Compound; Symmetry; Method; Energy relative to the P21/m structure [meV/atom]
VAu; Pm-3m, no. 221; PET-OMat-S (machine-learned potential); 141.8